| compound | space group | case | method | remark | result |
|---|---|---|---|---|---|
| CdF6Rb2Sr | Fm-3m | - | DFT-r2SCAN | - | energy above the convex hull 42 meV atom⁻¹; atomization energy per atom 4.13 eV/atom; theoretical density 4.23 g/cm3 |
| BeCdTe2 | Pmc21 | - | r2SCAN+rVV10 | without LO-TO splitting | highest Γ-point phonon frequency 465 cm⁻¹ |
| Ag3In | I4/mmm | - | optB88-vdW | doubtful: it includes the strain energy of another functional's geometry | formation energy per atom 0.01 eV/atom |
| AlBInP3(010) surface | Imm2 | 3.7 Å slab | HSEsol | - | surface EA 3.61 eV |